Compound; Space group; Theory; Result
stannite Cu2ZnSiTe4; I-42m, no. 121; the study of doping limits (r²SCAN+rVV10, against HSE06's band edges); "n-type doping limit below the conduction-band bottom 0.70 eV; p-type doping limit above the valence-band top -0.13 eV; higher doping limit 0.70 eV"
Mg3BN3; P4/mmm; the study of doping limits (r²SCAN, against HSE06's band edges); "n-type doping limit below the conduction-band bottom -0.68 eV; p-type doping limit above the valence-band top 0.09 eV; higher doping limit 0.09 eV"
Ti3Sn2O10; Cmm2, no. 35; the study of doping limits (r²SCAN, against HSE06's band edges); "n-type doping limit below the conduction-band bottom -0.02 eV; p-type doping limit above the valence-band top 1.51 eV"
MgCdGe2P4; I-4; the study of doping limits (r²SCAN+rVV10, against HSE06's band edges); "n-type doping limit below the conduction-band bottom 0.41 eV; p-type doping limit above the valence-band top 0.30 eV; higher doping limit 0.41 eV"
orthorhombic Ca2Si; -; the study of doping limits (r²SCAN+rVV10, against HSE06's band edges); "n-type doping limit below the conduction-band bottom -0.735 eV; p-type doping limit above the valence-band top -0.39 eV"
Zr3Sn7O20; P2/m, no. 10; the study of doping limits (r²SCAN, against HSE06's band edges); n-type doping limit below the conduction-band bottom -1.29 eV
YSe2; Immm, no. 71; the study of doping limits (r²SCAN+rVV10, against HSE06's band edges); n-type doping limit below the conduction-band bottom 0.807 eV
Ag2O3; Fdd2, no. 43; the study of doping limits (r²SCAN, against HSE06's band edges); "n-type doping limit below the conduction-band bottom -1.314 eV; p-type doping limit above the valence-band top 0.69 eV"
α-PbO2-type GeO2; Pbcn; the study of doping limits (r²SCAN, against HSE06's band edges); "n-type doping limit below the conduction-band bottom -1.25 eV; p-type doping limit above the valence-band top 0.89 eV"